Task: estimate the r2SCAN+U result for CuMg14NiO16 (space group P4/mmm).
Answer: magnetic moment 0.00 μB per atom

Task: estimate the r²SCAN result for Zn2Ru2O5 (space group C2/m).
Answer: magnetic moment 0.00 μB per atom

Task: estimate the r²SCAN result for Li6PuO6 (space group R-3m).
Answer: magnetic moment 0.00 μB per atom

Task: estimate the r2SCAN+rVV10 result for FeGeTe3 (space group Pca21).
Answer: magnetic moment 0.00 μB per atom

Task: estimate the r²SCAN result for Ti2CoAg (space group P4/mmm).
Answer: magnetic moment 0.51 μB per atom

Q: What does r²SCAN give for NbMn2Pd9 (space group P4/mmm)?
A: The magnetic moment is 0.00 μB per atom.

Task: estimate the r²SCAN result for Mn6SiGe2 (space group P-62m).
Answer: magnetic moment 2.05 μB per atom

Q: What does r2SCAN+U give for Sr3Fe3SbSi2O14 (space group P321)?
A: The magnetic moment is 0.22 μB per atom.

Q: What does r²SCAN give for BaCrN2 (space group Cmce)?
A: The magnetic moment is 0.00 μB per atom.

Task: estimate the r²SCAN result for RbCrSe2 (space group I-4m2).
Answer: magnetic moment 0.75 μB per atom

Q: What does r²SCAN give for BaMnZn2GeAs (space group Cmcm)?
A: The magnetic moment is 0.00 μB per atom.

Task: estimate the rMS-RPBEl result for BaNiZnF6 (space group P312).
Answer: magnetic moment 0.22 μB per atom